Computed values

We ran r2SCAN+U on rhombohedral V$_{3}$MoO$_{6}$ (R$\bar{3}$, #148) and found that its unit-cell volume (hexagonal axes, Z = 6) is 658.2 Å³.

We ran r2SCAN+U on CrRhF6 (R32) and found that its volume of the conventional unit cell (hexagonal axes, 48 atoms) is 557.8 Å³.

When triclinic Mg$_{4}$Sn$_{3}$GeP$_{8}$ (P1, #1) is calculated with PBEsol, the conventional cell volume is 385.9 Å³, the number of formula units Z is 1 and the volume per atom is 24.12 Å³.

We ran SevenNet-l3i5 (machine-learned potential) on monoclinic AgTl$_{2}$TaO$_{4}$ (Cm, #8) and found that its cell volume V (16 atoms) is 322.0 Å³ and its volume per atom is 20.12 Å³.

We ran PET-OMAD-S (machine-learned potential) on Au2ZnGeTe4 (I-4) and found that its volume of the conventional unit cell is 471.6 Å³ and its number of atoms in the cell is 16.

When orthorhombic TlFeBr$_{3}$ (Pnma, #62) is calculated with r2SCAN+U+rVV10, the volume of the unit cell is 550.8 Å³ and the number of atoms in the cell is 20.

When tetragonal Cd$_{2}$OSe (I$\bar{4}$2d, #122) is calculated with N12, the unit cell volume (16 atoms) is 343.5 Å³.

We ran PBE on LaNi3In6 (Pmmn) and found that its volume of the conventional unit cell is 411.8 Å³ and its number of atoms in the cell is 20.

We ran PET-OMat-S+D3(BJ) (machine-learned potential) on triclinic C$_{15}$H$_{10}$O$_{2}$ (P$\bar{1}$, #2) and found that its cell volume V is 489.1 Å³ and its number of atoms in the cell is 54.

We ran r²SCAN on monoclinic K$_{2}$Al$_{2}$P$_{2}$S (C2/m, #12) and found that its volume of the conventional unit cell is 340.9 Å³ and its number of atoms in the cell is 14.

When LaNi12Be (Fm-3c) is calculated with r2SCAN+rVV10, the volume of the unit cell is 1348 Å³, the number of atoms in the cell is 112 and the volume per atom is 12.04 Å³.

When orthorhombic LiMn$_{2}$Pt$_{5}$ (Cmmm, #65) is calculated with r²SCAN, the unit cell volume is 233.3 Å³ and the number of atoms in the cell is 16.

We ran PBE on α-CuAlBr$_{4}$ (P$\bar{4}$2c, #112) and found that its unit cell volume (12 atoms) is 379.1 Å³.

When cubic perovskite cesium cadmium fluoride is calculated with PBEsol+D3(BJ), the volume of the conventional unit cell is 86.56 Å³ and the number of atoms in the cell is 5.

We ran PBE+U on KLi7Fe2O6 (C2/m) and found that its cell volume V is 375.0 Å³ and its number of atoms in the cell is 32.

We ran r²SCAN on tetragonal Zr$_{3}$AuZn$_{2}$ (P4mm, #99) and found that its cell volume V (Z = 1) is 114.5 Å³.

When rhombohedral InAl$_{4}$AsSb$_{4}$ (R3m, #160) is calculated with PBE, the cell volume V (hexagonal axes) is 900.8 Å³ and the number of formula units Z is 3.

When Hg2Sn4Se5Te (P3m1) is calculated with PET-OMAD-S (machine-learned potential), the volume of the unit cell is 308.0 Å³ and the number of formula units Z is 1.

When orthorhombic B$_{3}$AlN$_{4}$ (Amm2, #38) is calculated with PET-OMat-S (machine-learned potential), the volume of the conventional unit cell is 114.2 Å³, the number of atoms in the cell is 16 and the volume per atom is 7.136 Å³.

We ran PBE+D3(BJ) on Sb4S3Se3 (P21/m) and found that its unit cell volume is 498.9 Å³ and its number of atoms in the cell is 20.

We ran r2SCAN+rVV10 on triclinic AgAuO$_{2}$H$_{2}$ (P1, #1) and found that its unit cell volume is 759.7 Å³ and its number of formula units Z is 11.

We ran MACE-MPA-0+D3(BJ) (machine-learned potential) on Sc3InN4 (Pm-3m) and found that its unit cell volume is 92.14 Å³ and its number of formula units Z is 1.

We ran r²SCAN on tetragonal Zr$_{8}$In$_{4}$Al$_{3}$Ga (I4/mmm, #139) and found that its unit cell volume is 656.1 Å³ and its number of formula units Z is 2.

We ran OFR2 on LaRu2AlInB (P4mm) and found that its unit cell volume (Z = 1) is 104.8 Å³.